Simulation summary

- LiAg₂VO₄ (Pmn2₁), ion: Ag, by: vacancy, directions: 3: a learned potential (on structures that it relaxed and DFT didn't) Ag vacancy migration barrier for 3D diffusion (machine-learning potential) 1.61 eV